Simulation summary

| compound | symmetry | case | functional | result |
|---|---|---|---|---|
| monoclinic Pt2VO6 | C2/m | - | r²SCAN+U | ΔHf -1.28 eV/atom |
| rhombohedral stannic sulfide | R-3m | - | r²SCAN + spin-orbit coupling | Seebeck tensor component Saa at 900 K without doping -557 μV/K; intrinsic Scc(900 K) 339 μV/K |
| orthorhombic OsVO4 | Cmmm | - | r²SCAN+U | G 111 GPa; elastic modulus 290 GPa |
| monoclinic tellurium(IV) oxide | C2/c | Sb(Te) center, in the growth regime where the defect forms most readily | r²SCAN+rVV10 with HSE06 band edges | formation energy ΔEf with the Fermi level at the center of the bandgap 0.69 eV |